According to HSE06, intrinsic part, bands filled at 300 K, BiSbPo (space group P3m1) has an intrinsic spin Hall conductivity calculated with HSE06 of 805 ħ/e S/cm and a HSE06 intrinsic SHC for a spin current polarized along its flow direction of 51 ħ/e S/cm. At the r2SCAN meta-GGA level, MnCd<sub>2</sub>In<sub>4</sub>Sn<sub>2</sub> (space group #12) shows a ρ<sub>calc</sub> of 7.07 g cm⁻³ and a cohesive energy of 2.32 eV atom⁻¹. At the HSE06+D3 level, Bi2SeS2 (space group R-3m) shows a computed min. direct gap of 1.23 eV, a computed E<sub>g</sub> (with SOC) of 0.46 eV, a ρ<sub>calc</sub> of 7.23 g cm⁻³ and an energy relative to the most stable decomposition products of 52 meV atom⁻¹. At the r2SCAN+rVV10 level, Sn2S3 (space group P21/m) (at 300 K) shows an intragranular κ<sub>lat</sub> along the a axis (grain size 100 nm) of 0.77 W/mK, a κ<sub>L</sub> along b in a single 100 nm grain of 3.3 W/mK and a κ<sub>L</sub> ∥ c (within one 100 nm grain) of 0.99 W/mK. At the MS-B86bl level, CaNiCuSi<sub>2</sub> (space group #119) shows a V/N of 15.7 A^3/atom. According to r2SCAN meta-GGA, SrRh<sub>4</sub>B<sub>4</sub> (space group #86) has a mean Bader charge on strontium atoms of 1.42 e, a mean Bader charge on rhodium atoms of -0.32 e and a mean Bader charge on boron atoms of -0.03 e. At the r2SCAN meta-GGA level, CoIn (space group #191) shows a modulus of rigidity of 47.0 GPa, a Young's modulus of elasticity of 122 GPa, a Poisson's ratio (μ) of 0.30, a ρ<sub>calc</sub> of 8.13 g cm⁻³, a B of 101 GPa and an elastic anisotropy (universal index) of 0.58. At the an estimate of Ce³⁺'s light (r2SCAN+U ΔSCF and a learned potential's force constants) level, Sr<sub>2</sub>SiO<sub>4</sub> (space group #62) shows a Ce(III) luminescence Stokes shift (est.) of 0.49 eV and an estimated bandwidth of each component of the Ce³⁺ emission doublet at 300 K of 289 meV. At the r2SCAN+rVV10 level, Zr<sub>2</sub>CO<sub>2</sub> (space group #164) shows a ρ<sub>calc</sub> of 6.30 g cm⁻³, an energy relative to the most stable decomposition products of 136 meV atom⁻¹ and a cohesive energy of 7.63 eV atom⁻¹. At the r2SCAN meta-GGA level, Mg3Ga4Al7 (space group C2/m) shows a C<sub>abs</sub>/V of a small sphere in water (400–700 nm) of 5.7 μm²/μm³ and a C<sub>abs</sub>/V of a small sphere in water (700–1350 nm) of 2.4 μm²/μm³. According to r2SCAN meta-GGA, A15 Ti<sub>3</sub>Au has a real dielectric function ε<sub>1</sub>(633 nm) of -16 and an imaginary part of the relative permittivity at 633 nm of 22. At the r2SCAN+rVV10 level, AuHg3Br (space group R-3m) shows an average QTAIM atomic volume of Au of 20.9 Å3, an average QTAIM atomic volume of Hg of 27.7 Å3 and an average QTAIM atomic volume of Br of 34.6 Å3.